DFT results

formula; space group; system; theory; mean isomer shift against Ru metal [mm/s]
Ta₃WRu₂; Imma, no. 74; 99Ru Mössbauer parameters; r2SCAN; -0.03
Hf₂NbRu₃; P4/mmm, no. 123; 99Ru Mössbauer parameters; r2SCAN; -0.06
Y4Ru3Ga; P4/mmm; 99Ru Mössbauer spectrum; r2SCAN; -0.14